DFT results

When Ba2O6SnTi (space group Fm-3m, No. 225) is calculated with PBE, the conventional cell volume is 550.9 Å³ and the number of atoms in the cell is 40.
We ran r2SCAN+rVV10 on Co2MnSe4 (space group C2/m, No. 12) and found that its cell volume (14 atoms) is 248.8 Å³ and its volume per atom is 17.77 Å³.
When Cu4Sn4Tb3 (space group Immm, No. 71) is calculated with r²SCAN, the cell volume V is 452.5 Å³ and the number of atoms in the cell is 22.
When CuMnNi2 (space group I4/mmm, No. 139) is calculated with PBEsol, the cell volume V (Z = 2) is 88.16 Å³ and the volume per atom is 11.02 Å³.
When FeLi2O3 (space group Cmc21, No. 36) is calculated with PBEsol, the volume of the conventional unit cell is 253.2 Å³ and the number of atoms in the cell is 24.
We ran PBEsol on simple cubic germanium and found that its cell volume V is 19.19 Å³ and its number of atoms in the cell is 1.
When Na2Se3Sn (space group P21/c, No. 14) is calculated with r²SCAN, the cell volume V is 679.0 Å³, the number of atoms in the cell is 24 and the volume per atom is 28.29 Å³.
When FeGe3Ta4 (space group I4/mcm, No. 140) is calculated with r²SCAN, the cell volume V (Z = 4) is 502.7 Å³.
When Cr3Si-type Nb3Si is calculated with PBE, the volume of the unit cell is 133.2 Å³ and the number of atoms in the cell is 8.
We ran r²SCAN on Mg2N3Pa (space group C2/m, No. 12) and found that its cell volume (Z = 4) is 303.1 Å³ and its volume per atom is 12.63 Å³.
When Ca3Gd2Bi3 (space group P63/mcm) is calculated with r²SCAN, the unit cell volume (Z = 2) is 507.2 Å³ and the volume per atom is 31.70 Å³.
When Cs2TcF6 (space group P-3m1) is calculated with r²SCAN, the cell volume V is 167.0 Å³ and the number of atoms in the cell is 9.
When Ag2AsNaSe4 (space group I-42m, No. 121) is calculated with r2SCAN+rVV10, the unit-cell volume is 423.4 Å³ and the number of formula units Z is 2.
We ran PET-OMAD-S+D3(BJ) (machine-learned potential) on Ag3AsCa3P2 (space group P-62m, No. 189) and found that its unit cell volume is 168.0 Å³ and its number of atoms in the cell is 9.
We ran r²SCAN on NiTl2Y (space group Cmcm, No. 63) and found that its unit cell volume is 343.7 Å³ and its number of formula units Z is 4.
We ran PBEsol on IrRuGe (space group P-62m) and found that its volume of the conventional unit cell is 129.5 Å³ and its number of formula units Z is 3.
We ran LAK on GeN4Si2 (space group P21/m, No. 11) and found that its volume of the conventional unit cell is 156.6 Å³ and its number of formula units Z is 2.
We ran PBE on GdMg2Pd (space group Cmcm, No. 63) and found that its unit-cell volume is 361.9 Å³ and its number of atoms in the cell is 16.
We ran HSE06 on TiNb2Mo4 (space group R3m) and found that its conventional cell volume (hexagonal axes) is 351.2 Å³ and its number of atoms in the cell is 21.
When Cl8MnNaSn2 (space group P2/m, No. 10) is calculated with r2SCAN+U+rVV10, the cell volume is 312.8 Å³ and the number of atoms in the cell is 12.
We ran r2SCAN+rVV10 on ThSbTe (space group P4/nmm) and found that its unit cell volume (Z = 2) is 178.9 Å³.
We ran r²SCAN on Ca4Rh3 (space group I-43d, No. 220) and found that its unit cell volume (28 atoms) is 634.2 Å³ and its volume per atom is 22.65 Å³.
We ran RPBE on alpha-rhodium(III) oxide and found that its cell volume V (hexagonal axes) is 333.3 Å³, its number of atoms in the cell is 30 and its volume per atom is 11.11 Å³.
We ran GAM on AlAs3In3Sb (space group R3m, No. 160) and found that its unit cell volume (hexagonal axes, 24 atoms) is 742.1 Å³ and its volume per atom is 30.92 Å³.